First-principles data

Calculations on CuGaSe2(101) (I-42d) covered by ZnGeP2(101) (I-42d), fit 2 with r2SCAN+rVV10 (remark: this method missed its lab check) yield a conduction-band offset (ZnGeP2 minus CuGaSe2) of 0.66 eV.
Calculations on Si(110) (Fd-3m) covered by CuInS2(110) (I-42d) with HSE06 hybrid DFT (remark: this method missed its lab check) yield a conduction-band offset (CuInS2 minus Si) of -0.49 eV.